formula, space group, theory, result
BiPaCl2F6, Pmmn, r²SCAN+rVV10, conventional cell volume 377.6 Å³; number of atoms in the cell 20; volume per atom 18.88 Å³
SrLaNbVO6, Pc, DFT (r2SCAN), conventional cell volume (Z = 2) 253.4 Å³
CaNiGa, P4/nmm, DFT (PBEsol), conventional cell volume (Z = 2) 116.5 Å³
HfSi6C4Ge3, R3m, PET-OMAD-S (machine-learned potential), "conventional cell volume (hexagonal axes, 42 atoms) 595.5 Å³"
Sc5Ge3, P63/mcm, r²SCAN0, conventional cell volume 319.5 Å³; number of formula units Z 2; volume per atom 19.97 Å³
copper(II) gallate (CuGa2O4), I41/amd, r²SCAN+U, conventional cell volume 285.9 Å³; number of formula units Z 4
B33 ZrNi, Cmcm, vdW-DF2, conventional cell volume (Z = 4) 142.8 Å³; volume per atom 17.85 Å³
Lu2CN2O2, P63/mmc, MACE-MPA-0 (machine-learned potential), conventional cell volume 184.5 Å³; number of atoms in the cell 14